Calculated properties

crystal	symmetry	case	functional	remark	result
cubic GaN	-	+1.5% [111] uniaxial strain	TM	-	E_strain 3.020 meV atom⁻¹; uniaxial stress (+ tensile, − compressive) 4.938 GPa
GeBiSbTe4	Cm	-1.2% biaxial strain in the (100) plane	rev-vdW-DF2	-	E_strain 2.300 meV atom⁻¹; mean biaxial stress (tension positive) -0.880 GPa
alpha-As2Se3	-	-3% strain along the [001] axis, no transverse cell relaxation	r2SCAN+D3(BJ)	-	E_strain 6.891 meV atom⁻¹; uniaxial stress (+ tensile, − compressive) -2.888 GPa
rock-salt HfN	Fm-3m	-0.8% [111] uniaxial strain	CHGNet 0.3.0 (machine-learned potential)	-	E_strain 0.228 meV atom⁻¹; uniaxial stress (+ tensile, − compressive) -0.842 GPa
zinc-blende ZnS	F-43m	-1% biaxial strain in the (110) plane	MS-PBEl	-	E_strain 1.918 meV atom⁻¹; mean biaxial stress (tension positive) -1.320 GPa
Ca6MoWO12	R-3	+3% [11-20] uniaxial strain	DFT (r2SCAN)	-	E_strain 5.641 meV atom⁻¹; uniaxial stress (+ tensile, − compressive) 4.464 GPa
BiSbSTeSe	Cm	-1% biaxial strain in the (100) plane	r2SCAN+D4	-	E_strain 1.442 meV atom⁻¹; mean biaxial stress (tension positive) -0.796 GPa
AlSb	P63/mmc	(0001) biaxial strain, ε_∥ = +2%, ε_⊥ = 0	DFT-PBEsol	doubtful	E_strain 8.032 meV atom⁻¹
Zr2N2O	I4/mmm	+1% isotropic strain within the (100) plane	DFT-PBEsol	-	E_strain 1.876 meV atom⁻¹; mean biaxial stress (tension positive) 1.815 GPa
AlB2N3	Imm2	(010) biaxial strain, ε_∥ = +2%, ε_⊥ = 0	LAK	-	E_strain 11.95 meV atom⁻¹; mean biaxial stress (tension positive) 13.62 GPa
PbSnSe2	Amm2	+2% uniaxial strain along [010], other dimensions held	r2SCAN+rVV10	-	E_strain 2.768 meV atom⁻¹; uniaxial stress (+ tensile, − compressive) 1.633 GPa
Hf5Zn3	P4/mmm	(001) biaxial strain, ε_∥ = -3%, ε_⊥ = 0	DFT (r2SCAN)	doubtful	E_strain 31.16 meV atom⁻¹